Simulation summary

formula; space group; system; functional; remark; calculated HOMO-LUMO gap [eV]
Hg₆SSe₂Te₃; No. 1; iodine-on-tellurium substitution (site 1 of 3), site fraction 1/9; optB88-vdW; -; 0.000
pilsenite (Bi₄Te₃); -; -; hybrid DFT (HSE06); -; 0.037
orthorhombic PdSe₂; -; zirconium-on-palladium substitution, site fraction 1/8; hybrid DFT (HSE06); doubtful: it relaxed to a cell whose proportions differ from the given one's by over 8%; 0.000
Cd₂Hg₂STe₃; No. 8; arsenic-on-tellurium substitution (site 1 of 3), 16.7% As-doped; hybrid DFT (HSE06); -; 0.000
In₂Ga₅As₆Sb; No. 44; neutral arsenic-site vacancy (site 2 of 6), simulation box of 28 atoms; DFT (r2SCAN); -; 0.000
Nb₃Se₅; No. 1; -; HISS+SOC; -; 0.000
Si6C5Ge; C222; neutral C vacancy (site 2 of 3), 72-atom cell; DFT (PBEsol); -; 0.000